First-principles data

Compound & Space group & Case & Theory & Remark & Result \\
\hline
TlSb4F13 & I-4 & holes & r²SCAN + SOC & The holes are so heavy that they may hop rather than move in bands, which the calculation assumes & S at carrier concentration 1e+18 cm⁻³ and T = 600 K 764 uV/K; S at carrier concentration 1e+19 cm⁻³ and T = 600 K 566 uV/K; S at carrier concentration 1e+20 cm⁻³ and T = 600 K 367 uV/K; S at carrier concentration 1e+21 cm⁻³ and T = 600 K 166 uV/K \\
Cu$_{2}$Ca$_{3}$O$_{5}$ & Immm & temperature: 600 K & DFT-r2SCAN & - & lattice heat conductivity 3.9 W m-1 K-1; κ$_{lat}$ without phonon-isotope scattering 3.9 W m-1 K-1; κ$_{lat}$ (grain size 100 nm) 3.4 W m-1 K-1; lattice thermal diffusivity α$_{L}$ 1.2 mm²/s; constant-volume volumetric heat capacity ρc_v 3.25 MJ/(m³ K); heat-capacity-weighted mean anharmonic linewidth relative to frequency (%) 5.8 \\
Mn$_{2}$Ba$_{2}$O$_{5}$ & Pbam & - & DFT-HSE06 & - & calculated band gap 3.0 eV \\
Fm-3m ZrN(100) on Fd-3m LuIr2(100) & - & - & r²SCAN+rVV10 & - & W$_{sep}$ 2.83 J/m²; smallest cross-interface atomic separation 2.06 Å; contact potential difference -2.76 eV \\
NiAuO2 & P63/mmc & - & r²SCAN+U & - & perceptual lightness L* 48; colour parameter a* 12; b* -8; C* 15 \\
Zn3BeS4 & I-42m & - & DFT-r2SCAN & - & splitting of the top two valence bands 0.00 eV \\
TiNiFrOF$_{5}$ & Imma & - & r²SCAN+U & - & energy offset ΔE to the next same-spin valence band 0.00 eV \\
BiMn$_{2}$O$_{6}$P & Pnma & - & r²SCAN+U shifted to the HSE06 gap & - & long-wavelength refractive index 1.91; high-frequency relative permittivity 3.66; refractive index n (λ = 589 nm) 1.95; Δn (long-wavelength limit) 0.065; birefringence Δn at 589 nm 0.075; Abbe number (ν$_{d}$) 32 \\
Pm-3m FeNi3(110) on P63/mmc PtSb(10-10) & - & - & r²SCAN+rVV10 & - & W$_{sep}$ 2.49 J/m²; smallest cross-interface atomic separation 2.43 Å; contact potential difference -0.200 eV \\
TiZrN & C2/m & - & DFT-r2SCAN & - & fractional change in magnetic moment per fractional change in volume -4.96; bulk modulus −V(∂P/∂V) 167 GPa \\
UCaLi$_{2}$F$_{8}$ & I-4 & - & r²SCAN+U & - & electric field gradient (EFG) V$_{zz}$ at calcium nuclei -0.75 ×10²¹ V/m²; Ca quadrupolar asymmetry parameter η$_{Q}$ 0.04; Ca NQCC (absolute value) 0.741 MHz; highest Ca NQR frequency 0.159 MHz \\
La$_{4}$GeAs$_{2}$ & I-42d & - & r²SCAN+rVV10 & - & spectral reflectance R(λ) at 450 nm 39 %; spectral reflectance R(λ) at 550 nm 32 %; spectral reflectance R(λ) at 633 nm 34 %; spectral reflectance R(λ) at 650 nm 37 % \\